compound	symmetry	theory	volume [Å³ per atom]
MgScIrCu	F-43m	MACE-MPA-0 (machine-learned potential)	16.1